We ran r²SCAN on ZnRh2O4 (Fd-3m) and found that its bulk elastic modulus is 201 GPa.
When Al2 As2 In1 P1 (I$\bar{4}$m2, tetragonal) is calculated with PET-OMat-S+D3(BJ) (machine-learned potential), the bulk elastic modulus is 71 GPa.
We ran MACE-MPA-0 (machine-learned potential) on Co6 Mo1 Nb1 (P$\bar{6}$m2, hexagonal) and found that its bulk elastic modulus is 233 GPa.
We ran GGA-PBEsol on magnesium germanium nitride (P3m1, trigonal) and found that its bulk elastic modulus is 139 GPa.
We ran r2SCAN+rVV10 on Tl2HgO2 (C2/m) and found that its bulk elastic modulus is 22 GPa.
When Bi1 O6 Sc3 (R32, rhombohedral) (R3-ordered, unlike-pair fraction 38%) is calculated with MACE-MPA-0 (machine-learned potential), the bulk elastic modulus is 139 GPa.
We ran GGA-PBEsol on Hg4 S3 Te1 (P$\bar{4}$3m, cubic) and found that its bulk elastic modulus is 54 GPa.
When Al1 As2 Ga2 Sb1 (I$\bar{4}$m2, tetragonal) is calculated with GGA-PBEsol, the bulk elastic modulus is 63 GPa.
When half-Heusler hafnium nickel stannide (F$\bar{4}$3m, cubic) is calculated with GGA-PBEsol, the bulk elastic modulus is 141 GPa.
When Bi1 La1 Pd1 Sb1 (P4/nmm, tetragonal) is calculated with r²SCAN, the bulk elastic modulus is 65 GPa.
When Al3 As4 In1 (P$\bar{4}$3m, cubic) is calculated with GGA-PBEsol, the bulk elastic modulus is 68 GPa.
When B1 Ga1 P2 (P$\bar{4}$m2, tetragonal) is calculated with optB88-vdW, the bulk elastic modulus is 109 GPa.
We ran GGA-PBEsol on β-trilithium antimonide and found that its bulk elastic modulus is 34 GPa.
We ran PET-OMAD-S (machine-learned potential) on As1 W1 (I4$_1$md, tetragonal) and found that its bulk elastic modulus is 212 GPa.
When Cd2 Se1 Te2 Zn1 (I$\bar{4}$m2, tetragonal) is calculated with GGA-PBEsol, the bulk elastic modulus is 48 GPa.
When defect chalcopyrite zinc indium selenide is calculated with PET-OMAD-S (machine-learned potential), the bulk elastic modulus is 33 GPa.
When B2 TiRu (Pm-3m) is calculated with r²SCAN, the bulk elastic modulus is 230 GPa.
We ran GGA-PBEsol on GaAl2N3 (P3m1) and found that its bulk elastic modulus is 198 GPa.
We ran GGA-PBEsol on Mg3BiSb (C2/m) and found that its bulk elastic modulus is 42 GPa.
When Al2 Ni1 Pt1 (Fm$\bar{3}$m, cubic) is calculated with GGA-PBE, the bulk elastic modulus is 173 GPa.
We ran PET-MAD-S 1.6 (machine-learned potential) on WRu2In (Fm-3m) (remark: doubtful: the cell is unstable against strain in DFT) and found that its bulk elastic modulus is 229 GPa.
Experimentally, Cu (Fm-3m) has a bulk modulus of 137.8 GPa. We ran EAM (force field) on fcc copper and found that its bulk elastic modulus is 138 GPa.
We ran GGA-PBE on TiBF (Cmcm) and found that its bulk elastic modulus is 175 GPa.
When As1 B2 N1 (P$\bar{4}$m2, tetragonal) is calculated with GGA-PBEsol, the bulk elastic modulus is 206 GPa.